First-principles data

revTPSS predicts that TiVMn₂B₂ (Fmm2) (remark: another spin order may be lower) has a total magnetic moment of 0.98 μB/formula unit. optB86b-vdW predicts that MoCoSi (F-43m) (remark: another spin order may be lower) has a magnetic moment of 0.61 μB per formula unit. r²SCAN gives SrNiC (Cmce) (remark: the magnetic order is undecided) a total spin moment of 0.00 μB per formula unit. r²SCAN gives AgAuI₂ (C2) a total spin moment of 0.00 μB per formula unit. r2SCAN+U gives PuO₂Cl₂ (Pnma) a total magnetic moment of 2.0 μB per formula unit. rVV10 gives C16H24I4CuN2 (C2) (remark: another spin order may be lower) a total magnetic moment of 1.00 μB/formula unit. r²SCAN predicts that lithium scandium tetrafluoride (I4₁/a) has a total magnetic moment per formula unit of 0.00 μB. r2SCAN+rVV10 predicts that strontium thiogallate (I-4) has a magnetic moment of 0.00 μB per formula unit. r2SCAN+D4 predicts that SiHBr (C2/m) has a net moment of 0.00 μB/formula unit. r2SCAN+rVV10 gives CaGa₂Te₄ (I-4) a total magnetic moment per formula unit of 0.00 μB. r²SCAN gives Be₃₅AuO₃₆ (P3m1) (remark: the magnetic order is undecided) a total magnetic moment of 1.00 μB/formula unit. r²SCAN gives Ba₃YIn₂O₄ (P2₁/m) a net magnetic moment of 0.00 μB/formula unit.